Computed values

compound	symmetry	system	theory	result
Mn3FeGe2	Ibam, No. 72	-	r2SCAN, harmonic	r2SCAN first phonon gap ω_top/ω_bottom (no gap = 1) 1; vibrational zero-point energy at the r²SCAN level 33.1 meV per atom; r2SCAN phonon entropy S_ph(298 K) 189.6 J/(mol K)
Ta2V3Si3	I4cm, No. 108	-	r2SCAN, harmonic	r2SCAN first phonon gap ω_top/ω_bottom (no gap = 1) 1.14; vibrational zero-point energy at the r²SCAN level 50.4 meV per atom; r2SCAN phonon entropy S_ph(298 K) 184.8 J/(mol K)
Ca2SiSe4	Pnma	-	r2SCAN, harmonic	r2SCAN first phonon gap ω_top/ω_bottom (no gap = 1) 1.53; vibrational zero-point energy at the r²SCAN level 32.9 meV per atom; r2SCAN phonon entropy S_ph(298 K) 244.3 J/(mol K)
Gd2O2Te	I4/mmm, No. 139	-	harmonic phonons (r2SCAN, with PBEsol's Born charges)	r2SCAN first phonon gap ω_top/ω_bottom (no gap = 1) 1.59; vibrational zero-point energy at the r²SCAN level 43.5 meV per atom; r2SCAN phonon entropy S_ph(298 K) 153.5 J/(mol K); isochoric heat capacity at 298 K from r2SCAN harmonic lattice dynamics 108.5 J/(mol K)
RbTe2O6	C2/m	-	r2SCAN, harmonic	r2SCAN first phonon gap ω_top/ω_bottom (no gap = 1) 1.04; vibrational zero-point energy at the r²SCAN level 62.9 meV per atom; r2SCAN phonon entropy S_ph(298 K) 207.9 J/(mol K)
Sc3ZrN4	Pm-3m, No. 221	element: Zr	r2SCAN, harmonic	r2SCAN first phonon gap ω_top/ω_bottom (no gap = 1) 1; vibrational zero-point energy at the r²SCAN level 70.1 meV per atom; r2SCAN phonon entropy S_ph(298 K) 123.2 J/(mol K); average vibrational frequency of Zr (r2SCAN) 215 cm⁻¹; r²SCAN average force constant of zirconium 275 N/m; RMS displacement of Zr along one axis at 0 K (r2SCAN) 0.0309 angstrom
BiScSe3	Pnma, No. 62	-	r2SCAN+rVV10, harmonic	r2SCAN first phonon gap ω_top/ω_bottom (no gap = 1) 1; vibrational zero-point energy at the r²SCAN level 25.5 meV per atom; r2SCAN phonon entropy S_ph(298 K) 198.0 J/(mol K)
Ag3SbO4	P41, No. 76	element: Ag	r2SCAN, harmonic	r2SCAN first phonon gap ω_top/ω_bottom (no gap = 1) 1.02; vibrational zero-point energy at the r²SCAN level 49.5 meV per atom; r2SCAN phonon entropy S_ph(298 K) 245.6 J/(mol K); average vibrational frequency of Ag (r2SCAN) 86 cm⁻¹; r²SCAN average force constant of silver 72 N/m
Ba2SnS4	P21/c, No. 14	-	r2SCAN+rVV10, harmonic	r2SCAN first phonon gap ω_top/ω_bottom (no gap = 1) 1.04; vibrational zero-point energy at the r²SCAN level 30.5 meV per atom; r2SCAN phonon entropy S_ph(298 K) 260.4 J/(mol K)
Nb2TcOs	Fm-3m, No. 225	-	r2SCAN, harmonic	r2SCAN first phonon gap ω_top/ω_bottom (no gap = 1) 1.06; vibrational zero-point energy at the r²SCAN level 30.9 meV per atom; r2SCAN phonon entropy S_ph(298 K) 129.6 J/(mol K)
ScHfN2	P4/mmm	element: Hf	r2SCAN, harmonic	r2SCAN first phonon gap ω_top/ω_bottom (no gap = 1) 1.18; vibrational zero-point energy at the r²SCAN level 67.1 meV per atom; r2SCAN phonon entropy S_ph(298 K) 71.2 J/(mol K); average vibrational frequency of Hf (r2SCAN) 148 cm⁻¹; r²SCAN average force constant of hafnium 258 N/m; RMS displacement of Hf along one axis at 0 K (r2SCAN) 0.0263 angstrom
Ba3TeO6	P21/c, No. 14	-	r2SCAN, harmonic	r2SCAN first phonon gap ω_top/ω_bottom (no gap = 1) 1.07; vibrational zero-point energy at the r²SCAN level 53.1 meV per atom; r2SCAN phonon entropy S_ph(298 K) 269 J/(mol K)
La12Ni6Pb	Im-3, No. 204	-	r2SCAN, harmonic	r2SCAN first phonon gap ω_top/ω_bottom (no gap = 1) 1; vibrational zero-point energy at the r²SCAN level 14.5 meV per atom; r2SCAN phonon entropy S_ph(298 K) 998 J/(mol K)
Ta6V7	R-3m, No. 166	-	r2SCAN, harmonic	r2SCAN first phonon gap ω_top/ω_bottom (no gap = 1) 1; vibrational zero-point energy at the r²SCAN level 34.2 meV per atom; r2SCAN phonon entropy S_ph(298 K) 407 J/(mol K)
Mn3As	Cmcm, No. 63	-	r2SCAN, harmonic	r2SCAN first phonon gap ω_top/ω_bottom (no gap = 1) 1; vibrational zero-point energy at the r²SCAN level 30.1 meV per atom; r2SCAN phonon entropy S_ph(298 K) 134.0 J/(mol K)
CuAlTeSe	I212121, No. 24	-	r2SCAN+rVV10, harmonic	r2SCAN first phonon gap ω_top/ω_bottom (no gap = 1) 1.62; vibrational zero-point energy at the r²SCAN level 32.1 meV per atom; r2SCAN phonon entropy S_ph(298 K) 141.2 J/(mol K)